VMnIr2 (P4/mmm) by DFT-r2SCAN -> elastic stiffness C11 354 GPa, elastic stiffness C12 161 GPa, elastic stiffness C13 190 GPa, elastic stiffness C33 365 GPa, elastic stiffness C44 170 GPa, elastic stiffness C66 195 GPa
Y3Ag4MnS8 (C2/m) by DFT-r2SCAN -> elastic stiffness C11 91.5 GPa, elastic stiffness C12 45.1 GPa, elastic stiffness C13 56.4 GPa, elastic stiffness C22 117 GPa, elastic stiffness C23 44.6 GPa, elastic stiffness C33 104 GPa